At the hybrid DFT (HSE06) level, ScAsS3 (Pnma) shows a calculated least direct gap of 1.63 eV and a calculated band gap with spin-orbit coupling of 1.58 eV.
At the DFT (r2SCAN) level, MnNiRh14 (P4/mmm) shows a resistivity times mean free path along worst axis of 8.58 ×10⁻¹⁶ Ω m² and a spin polarisation of current of -25 %.
According to r2SCAN+rVV10, Sb3Te7 (C2) has an energy of formation of -0.1 eV per atom.
At the DFT (r2SCAN) level, KYTe2(10-11) surface (R-3m) shows a surface energy of 0.4 J/m².
According to r2SCAN+U, La3MgTi4O12 (P1) has an elastic constant (C45) of -4.7 GPa, an elastic constant (C46) of 0.9 GPa and an elastic constant (C56) of -3.7 GPa.
According to DFT (r2SCAN), LaZnGa2 (R-3m) (at the lattice parameters of LaAuGa2) has a mean distance to the nearest neighbour of 2.767 Å and a mean distance from the Zn site to its 6 nearest neighbours of 2.636 Å.
At the r2SCAN+rVV10 level, GdCl3 (Cmcm) shows a field gradient Vzz (Gd) of -9.37 ×10²¹ V/m², a field gradient's asymmetry (Gd) of 0.21, a quadrupole coupling size (Gd) of 288 MHz and a highest NQR line (Gd) of 145 MHz.
At the DFT (r2SCAN) level, Sb2O5 (Cmmm) shows a nearest neighbours (Sb–O) of 1.89 Å.
At the r2SCAN+rVV10 level, tetragonal Ba4As2O (001) on γ-Sr2GeSe4 (010) shows a work of separation of 0.53 J/m², a shortest distance across of 3.03 Å and an interface dipole of 0.23 eV.
At the DFT (r2SCAN) level, Y2HfGe2 (P4/mbm) shows a volume of 23 Å³ per atom.
At the r2SCAN+rVV10 shifted to the HSE06 gap level, Sb2TeS2 (R3m) shows a refractive index at long wavelengths of 4.65, an electronic permittivity of 21.6, a refractive index at 589 nm of 5.79, a birefringence at long wavelengths of 0.543, a birefringence at 589 nm of 1.081 and an onset of direct absorption at 1 per μm of 1.06 eV.
At the r2SCAN+rVV10 level, KInSnCl4 (I4mm) shows a mean electron mass of 0.47 electron masses.